Calculated properties

Crystal; Symmetry; Case; Functional; Result
Sr3AlAs3; Cmce; -; r2SCAN+rVV10; "isochoric heat capacity (50 K) 67.2 J/(mol K); isochoric heat capacity (100 K) 122.5 J/(mol K); isochoric heat capacity (200 K) 156.1 J/(mol K); isochoric heat capacity (298 K) 165.9 J/(mol K); isochoric heat capacity (600 K) 172.2 J/(mol K); isochoric heat capacity (1000 K) 173.6 J/(mol K)"
CoIrAl2; P4/mmm; -; r2SCAN; "energy above hull 31 meV/atom; cohesive energy 5.54 eV/atom; states at Fermi level 0.16 per eV per atom; unenhanced Sommerfeld coefficient 1.52 mJ/(mol K²); density 10.01 g/cm³; formation energy with spin-orbit coupling -0.772 eV/atom"
ScTaNi4Al2; P4/mmm; -; r2SCAN; "energy above hull 0.0 meV/atom; cohesive energy 5.30 eV/atom; states at Fermi level 0.63 per eV per atom; unenhanced Sommerfeld coefficient 11.84 mJ/(mol K²); density 7.98 g/cm³; formation energy with spin-orbit coupling -0.574 eV/atom"
ordered EuCd0.5Zn0.5Ge; P3m1; -; r2SCAN; "energy above hull 40 meV/atom; cohesive energy 3.04 eV/atom; states at Fermi level 0.20 per eV per atom; unenhanced Sommerfeld coefficient 1.41 mJ/(mol K²); density 7.34 g/cm³"
Mg2PtAl3; P6_3/mmc; -; r2SCAN; "energy above hull 0.0 meV/atom; cohesive energy 3.86 eV/atom; states at Fermi level 0.27 per eV per atom; unenhanced Sommerfeld coefficient 3.78 mJ/(mol K²); density 5.31 g/cm³; formation energy with spin-orbit coupling -0.537 eV/atom"
Au3SbTe; R3m; -; r2SCAN+rVV10; "energy above hull 131 meV/atom; cohesive energy 3.29 eV/atom; states at Fermi level 0.05 per eV per atom; unenhanced Sommerfeld coefficient 0.55 mJ/(mol K²); density 10.19 g/cm³; formation energy with spin-orbit coupling 0.088 eV/atom"
barium hexaselenohypodiphosphate (Ba2P2Se6); P2_1/c; -; r2SCAN+rVV10; "vibrational entropy (50 K) 66 J/(mol K); vibrational entropy (100 K) 162 J/(mol K); vibrational entropy (200 K) 294 J/(mol K); vibrational entropy (298 K) 382 J/(mol K); vibrational entropy (600 K) 549 J/(mol K); vibrational entropy (1000 K) 674 J/(mol K)"
monoclinic gadolinium molybdate (Gd2Mo3O12); -; -; r2SCAN+U+rVV10, quasi-harmonic to first order, at constant pressure, with the electrons' part, if any; heat capacity at constant pressure at 300 K by r2SCAN+U 316 J/(mol K)
Au2VBr6; C2/c; -; r2SCAN+U+rVV10; "energy above hull 93 meV/atom; states at Fermi level 0.30 per eV per atom; unenhanced Sommerfeld coefficient 6.48 mJ/(mol K²); density 6.03 g/cm³; formation energy with spin-orbit coupling -0.435 eV/atom"
L21 TaCo2Ga; -; (001) biaxial strain, ε = -1.2%; PBEsol+DMFT; electronic heat capacity coefficient γ 22.268 mJ/(mol K²)
NdCrGe3; P63/mmc; -; r2SCAN; "isochoric heat capacity (50 K) 40.0 J/(mol K); isochoric heat capacity (100 K) 83.5 J/(mol K); isochoric heat capacity (200 K) 111.0 J/(mol K); isochoric heat capacity (298 K) 118.5 J/(mol K); isochoric heat capacity (600 K) 123.0 J/(mol K); isochoric heat capacity (1000 K) 124.0 J/(mol K)"
CaCrNb2N4; Cmcm; -; r2SCAN; "energy above hull 117 meV/atom; cohesive energy 5.83 eV/atom; states at Fermi level 0.28 per eV per atom; unenhanced Sommerfeld coefficient 5.28 mJ/(mol K²); density 6.06 g/cm³"
BaCaGe3; Cmcm; -; r2SCAN; "energy above hull 59 meV/atom; cohesive energy 3.77 eV/atom; states at Fermi level 0.37 per eV per atom; unenhanced Sommerfeld coefficient 4.40 mJ/(mol K²); density 4.80 g/cm³"
NiSiGe; F-43m; -; PBEsol+DMFT; electronic heat capacity coefficient γ 2.418 mJ/(mol K²)
Mo3Co4Sn2; P-3m1; applied [1-100]–[0001] shear of +2.25%; PBEsol+DMFT; electronic heat capacity coefficient γ 102.24 mJ/(mol K²)
CsLaCdSe3; Cmcm; -; r2SCAN, harmonic; "ratio of the lowest phonon gap's upper edge to its lower (1 if there is no gap) by r2SCAN 1; zero-point energy by r2SCAN 19.4 meV per atom; vibrational entropy at 298 K by r2SCAN 276.6 J/(mol K)"